Task: estimate the PBEsol with spin–orbit coupling result for YZnSn [P6<sub>3</sub>/mmc, #194].
Answer: room-temperature resistivity 23 micro-ohm cm

Task: estimate the r2SCAN result for MoSi2-type Ti<sub>2</sub>Pd.
Answer: room-temperature resistivity 15 micro-ohm cm

Q: What does r2SCAN give for TaTiWMo [P4mm]?
A: The room-temperature resistivity is 17 micro-ohm cm.

Task: estimate the PBEsol result for NbIrIn [P-62m, #189].
Answer: room-temperature resistivity 52 micro-ohm cm

Task: estimate the PBEsol result for orthorhombic Mo2Si8TiW [Pmmm].
Answer: room-temperature resistivity 17 micro-ohm cm

Task: estimate the r2SCAN result for BaPd [Cmcm, #63].
Answer: room-temperature resistivity 36 micro-ohm cm

Q: What does PBEsol give for Ta<sub>2</sub>NbMo<sub>3</sub>C<sub>3</sub> [P3m1, #156]?
A: The room-temperature resistivity is 13 micro-ohm cm.

Task: estimate the PBEsol result for VMo3 [P4/mmm].
Answer: room-temperature resistivity 5 micro-ohm cm

Q: What does r2SCAN give for Ho4Rh7Ge6 [Im-3m]?
A: The room-temperature resistivity is 51 micro-ohm cm.

Q: What does PBEsol with spin–orbit coupling give for Hf<sub>2</sub>TlC [P6<sub>3</sub>/mmc, #194]?
A: The room-temperature resistivity is 12 micro-ohm cm.